DFT results

- trigonal YScAl$_{2}$O$_{6}$ (P$\bar{3}$m1): r²SCAN unit cell volume 110.2 Å³, number of formula units Z 1
- tetragonal YScN$_{2}$ (P4/mmm): PET-OMat-S (machine-learned potential) unit cell volume 52.93 Å³, number of formula units Z 1
- tetragonal Na$_{5}$CuO$_{2}$Te (P4/mmm): GGA-PBEsol unit cell volume 184.1 Å³, number of atoms in the cell 9
- monoclinic BiSbTe$_{3}$ (Cm): r²SCAN+D3(BJ) unit cell volume 1355 Å³, number of atoms in the cell 40, volume per atom 33.88 Å³
- tetragonal CuZnAl$_{4}$ (I4$_{1}$/amd): r²SCAN+rVV10 unit cell volume (Z = 4) 391.3 Å³
- monoclinic MoCrB$_{8}$ (P2/m): GGA-PBE unit cell volume (Z = 1) 79.90 Å³
- trigonal CdHgSTe (P3m1): r²SCAN unit cell volume 122.3 Å³, number of atoms in the cell 4
- Na2Ti2As2O (I4/mmm): r²SCAN unit cell volume 251.6 Å³, number of formula units Z 2
- Pt3PdIn2 (P4/mmm): PET-MAD-S 1.6 (machine-learned potential) unit cell volume 100.4 Å³, number of formula units Z 1
- tetragonal GaPCl$_{8}$ (P$\bar{4}$m2): r²SCAN+D4 unit cell volume (10 atoms) 265.8 Å³
- rhombohedral CdBrCl (R3m): r²SCAN+D4 unit cell volume (hexagonal axes) 244.7 Å³, number of formula units Z 3
- IrCuSi2 (C2/c): r²SCAN unit cell volume (64 atoms) 907.5 Å³